First-principles data

Crystal, Symmetry, Functional, Distance to the next valence band [eV]
Na₃LiTh₂Se₆, C2/m, r²SCAN+rVV10, 0.00
Tl₃AcAs₂O₆, P-3m1, DFT (r2SCAN), 0.08
Rb₂Ga₄O₇, P-31m, DFT (r2SCAN), 0.00
KYbBr₃, Cm, r²SCAN+rVV10, 0.00
K₂Pb(SeO₃)₂, R-3m, DFT (r2SCAN), 0.53
Ba₂HfZrS₆, Fm-3m, r²SCAN+rVV10, 0.00
SrSnS₃, Cmcm, DFT (r2SCAN), 0.17
CsPbBiI₆, P312, r²SCAN+rVV10, 0.23
IrSbSe, P2₁/c, DFT (r2SCAN), 0.69
Cs₂Sr₂AsP, P4mm, r²SCAN+rVV10, 0.01
Sr₃(BO₃)₂, Pnnm, DFT (r2SCAN), 0.00
CuScS2, R3m, DFT (r2SCAN), 0.00